{"compound": "CsGeTaSe5", "space_group": "P-1", "method": "r2SCAN+rVV10", "nearest neighbours (Ge–Se) [Å]": 2.33, "nearest neighbours (Ta–Se) [Å]": 2.45, "nearest neighbours (Cs–Se) [Å]": 3.62}
{"compound": "TlNpGeSe3", "space_group": "P21/m", "method": "r2SCAN+rVV10", "computed band gap [eV]": 0.19}
{"compound": "α-quartz SiO2", "space_group": "P3221", "system": "Hf on Si's site next to interstitial K", "method": "r2SCAN", "remark": "the host may rearrange around Hf_Si–K_i(-1)", "transition level above valence band (+1/-1) [eV]": 5.48}
{"compound": "HfZrP", "space_group": "Pnma", "method": "r2SCAN", "resistivity times mean free path along worst axis [×10⁻¹⁶ Ω m²]": 30.3}
{"compound": "Fm-3m SnF3(110) on P41212 SiO2(100)", "method": "r2SCAN+rVV10", "shortest distance across [Å]": 1.58}
{"compound": "CH4O2N2", "space_group": "P212121", "method": "r2SCAN+D4", "shear modulus [GPa]": 12, "Young's modulus [GPa]": 31}
{"compound": "rocksalt samarium bismuthide", "system": "p-type transport", "method": "r2SCAN + SOC", "remark": "The undoped crystal's own electrons and holes change the coefficient by 10 μV/K or more up to 10²¹ per cm³ at 300 K, up to 10²¹ at 600 K and up to 10²¹ at 900 K, and the second set's often at heavier doping and lower temperature too. Those values, of which some even have their sign reversed, hang on the overlap, and on giving electrons and holes the same relaxation time. r2SCAN can close a real gap. In the DFT code and without spin-orbit coupling, HSE06 gives these bands no gap", "Seebeck coefficient at 900 K (doping 1e+18 per cm³) [μV/K]": -22, "Seebeck coefficient at 900 K (doping 1e+19 per cm³) [μV/K]": -22, "Seebeck coefficient at 900 K (doping 1e+20 per cm³) [μV/K]": -20, "Seebeck coefficient at 900 K (doping 1e+21 per cm³) [μV/K]": 11}
{"compound": "MnRh5", "space_group": "Cmmm", "method": "r2SCAN", "volume [Å³/atom]": 13.7}